First-principles data

LiSiB(331) surface (space group #216) was studied in r2SCAN+rVV10 (remark: may be polar), where its γ$_{surf}$ equals 2.0 J m⁻².